DFT results

Within r²SCAN+rVV10, chalcopyrite In0.5Al0.5As (#122) (at T = 600 K) is found to have a cutoff frequency for 50% of the phonon heat transport of 37 cm⁻¹ and a cutoff frequency for 90% of the phonon heat transport of 99 cm⁻¹.
Within r²SCAN+rVV10, MgZrCl6 (P-31c) (at 300 K) is found to have a cutoff frequency for 50% of the phonon heat transport of 39 cm⁻¹ and a cutoff frequency for 90% of the phonon heat transport of 83 cm⁻¹.